Calculated properties

formula & space group & theory & result \\
\hline
rhombohedral CRhTi$_{2}$ & #166 & DFT-r2SCAN & Im ε$_{inter}$ at ħω = 3 eV 20; Im ε$_{inter}$ at ħω = 5 eV 12 \\
BaCuAl & Pnma & DFT-r2SCAN & Im ε$_{inter}$ at ħω = 0.5 eV 42; Im ε$_{inter}$ at ħω = 0.75 eV 50; Im ε$_{inter}$ at ħω = 1 eV 37; Im ε$_{inter}$ at ħω = 1.25 eV 27; Im ε$_{inter}$ at ħω = 1.5 eV 22; Im ε$_{inter}$ at ħω = 2 eV 13 \\
orthorhombic CuGa$_{2}$Sc & #62 & DFT-r2SCAN & Im ε$_{inter}$ at ħω = 0.5 eV 31; Im ε$_{inter}$ at ħω = 0.75 eV 31; Im ε$_{inter}$ at ħω = 1 eV 29; Im ε$_{inter}$ at ħω = 1.25 eV 27; Im ε$_{inter}$ at ħω = 1.5 eV 31; Im ε$_{inter}$ at ħω = 2 eV 32 \\
rhombohedral AuPdPt$_{2}$Sc$_{4}$ & #166 & DFT-r2SCAN & Im ε$_{inter}$ at ħω = 3 eV 3.8; Im ε$_{inter}$ at ħω = 5 eV 15 \\
tetragonal As$_{3}$La$_{2}$Rh$_{4}$Zn & #115 & DFT-r2SCAN & Im ε$_{inter}$ at ħω = 3 eV 12; Im ε$_{inter}$ at ħω = 5 eV 7.8 \\
tetragonal B$_{2}$Fe$_{5}$NbZr$_{2}$ & #127 & DFT-r2SCAN & Im ε$_{inter}$ at ħω = 0.5 eV 19; Im ε$_{inter}$ at ħω = 0.75 eV 18; Im ε$_{inter}$ at ħω = 1 eV 17; Im ε$_{inter}$ at ħω = 1.25 eV 25; Im ε$_{inter}$ at ħω = 1.5 eV 30; Im ε$_{inter}$ at ħω = 2 eV 33 \\
Sr2NiPtAl4 & Amm2 & DFT-r2SCAN & Im ε$_{inter}$ at ħω = 0.5 eV 62; Im ε$_{inter}$ at ħω = 0.75 eV 45; Im ε$_{inter}$ at ħω = 1 eV 25; Im ε$_{inter}$ at ħω = 1.25 eV 21; Im ε$_{inter}$ at ħω = 1.5 eV 15; Im ε$_{inter}$ at ħω = 2 eV 9.4 \\
SrCa3Ag4 & Pmm2 & DFT-r2SCAN & Im ε$_{inter}$ at ħω = 3 eV 3.0; Im ε$_{inter}$ at ħω = 5 eV 2.5 \\
tetragonal AuIn$_{2}$La$_{3}$ & #123 & DFT-r2SCAN & Im ε$_{inter}$ at ħω = 3 eV 8.6; Im ε$_{inter}$ at ħω = 5 eV 7.0 \\
orthorhombic BaCaCuTe$_{3}$ & #63 & r²SCAN+rVV10 & Im ε$_{inter}$ at ħω = 0.5 eV 20; Im ε$_{inter}$ at ħω = 0.75 eV 15; Im ε$_{inter}$ at ħω = 1 eV 8.6; Im ε$_{inter}$ at ħω = 1.25 eV 3.1; Im ε$_{inter}$ at ħω = 1.5 eV 1.9; Im ε$_{inter}$ at ħω = 2 eV 0.45 \\
tetragonal Al$_{2}$Ir$_{3}$Zr & #123 & DFT-r2SCAN & Im ε$_{inter}$ at ħω = 3 eV 12; Im ε$_{inter}$ at ħω = 5 eV 12 \\
Pr2WC2 & P42/mnm & DFT-r2SCAN & Im ε$_{inter}$ at ħω = 0.5 eV 33; Im ε$_{inter}$ at ħω = 0.75 eV 43; Im ε$_{inter}$ at ħω = 1 eV 40; Im ε$_{inter}$ at ħω = 1.25 eV 25; Im ε$_{inter}$ at ħω = 1.5 eV 19; Im ε$_{inter}$ at ħω = 2 eV 15 \\
Zr3C2S & P63/mmc & DFT-r2SCAN & Im ε$_{inter}$ at ħω = 0.5 eV 48; Im ε$_{inter}$ at ħω = 0.75 eV 42; Im ε$_{inter}$ at ħω = 1 eV 28; Im ε$_{inter}$ at ħω = 1.25 eV 24; Im ε$_{inter}$ at ħω = 1.5 eV 19; Im ε$_{inter}$ at ħω = 2 eV 14 \\
monoclinic Bi$_{2}$IrMg$_{8}$ & #12 & DFT-r2SCAN & Im ε$_{inter}$ at ħω = 0.5 eV 43; Im ε$_{inter}$ at ħω = 0.75 eV 35; Im ε$_{inter}$ at ħω = 1 eV 30; Im ε$_{inter}$ at ħω = 1.25 eV 29; Im ε$_{inter}$ at ħω = 1.5 eV 28; Im ε$_{inter}$ at ħω = 2 eV 27 \\
orthorhombic CoGaLa$_{2}$ & #63 & DFT-r2SCAN & Im ε$_{inter}$ at ħω = 0.5 eV 88; Im ε$_{inter}$ at ħω = 0.75 eV 64; Im ε$_{inter}$ at ħω = 1 eV 49; Im ε$_{inter}$ at ħω = 1.25 eV 37; Im ε$_{inter}$ at ħω = 1.5 eV 25; Im ε$_{inter}$ at ħω = 2 eV 19 \\
cubic CuFe$_{4}$Zr & #216 & DFT-r2SCAN & Im ε$_{inter}$ at ħω = 3 eV 14; Im ε$_{inter}$ at ħω = 5 eV 8.3 \\
hexagonal As$_{2}$Mn$_{3}$SiTi$_{3}$ & #189 & DFT-r2SCAN & Im ε$_{inter}$ at ħω = 0.5 eV 42; Im ε$_{inter}$ at ħω = 0.75 eV 34; Im ε$_{inter}$ at ħω = 1 eV 31; Im ε$_{inter}$ at ħω = 1.25 eV 27; Im ε$_{inter}$ at ħω = 1.5 eV 24; Im ε$_{inter}$ at ħω = 2 eV 25 \\
tetragonal Cu$_{4}$GaScTiZn & #123 & DFT-r2SCAN & Im ε$_{inter}$ at ħω = 0.5 eV 38; Im ε$_{inter}$ at ħω = 0.75 eV 30; Im ε$_{inter}$ at ħω = 1 eV 28; Im ε$_{inter}$ at ħω = 1.25 eV 30; Im ε$_{inter}$ at ħω = 1.5 eV 21; Im ε$_{inter}$ at ħω = 2 eV 12 \\
hexagonal Al$_{2}$Pd$_{3}$Y$_{3}$ & #193 & DFT-r2SCAN & Im ε$_{inter}$ at ħω = 3 eV 11; Im ε$_{inter}$ at ħω = 5 eV 7.4 \\
Y2MnIr3 & R-3m & DFT-r2SCAN & Im ε$_{inter}$ at ħω = 0.5 eV 71; Im ε$_{inter}$ at ħω = 0.75 eV 57; Im ε$_{inter}$ at ħω = 1 eV 48; Im ε$_{inter}$ at ħω = 1.25 eV 35; Im ε$_{inter}$ at ħω = 1.5 eV 31; Im ε$_{inter}$ at ħω = 2 eV 21 \\
orthorhombic Pt$_{2}$TiZn & #59 & DFT-r2SCAN & Im ε$_{inter}$ at ħω = 3 eV 18; Im ε$_{inter}$ at ħω = 5 eV 9.4 \\
rhombohedral C$_{2}$TiV & #166 & DFT-r2SCAN & Im ε$_{inter}$ at ħω = 3 eV 20; Im ε$_{inter}$ at ħω = 5 eV 13 \\
tetragonal Ni$_{4}$Pt$_{5}$ & #139 & DFT-r2SCAN & Im ε$_{inter}$ at ħω = 0.5 eV 91; Im ε$_{inter}$ at ħω = 0.75 eV 51; Im ε$_{inter}$ at ħω = 1 eV 44; Im ε$_{inter}$ at ħω = 1.25 eV 39; Im ε$_{inter}$ at ħω = 1.5 eV 36; Im ε$_{inter}$ at ħω = 2 eV 25 \\
tetragonal AuCa$_{2}$Sb & #123 & r²SCAN+rVV10 & Im ε$_{inter}$ at ħω = 0.5 eV 12; Im ε$_{inter}$ at ħω = 0.75 eV 13; Im ε$_{inter}$ at ħω = 1 eV 11; Im ε$_{inter}$ at ħω = 1.25 eV 14; Im ε$_{inter}$ at ħω = 1.5 eV 28; Im ε$_{inter}$ at ħω = 2 eV 16 \\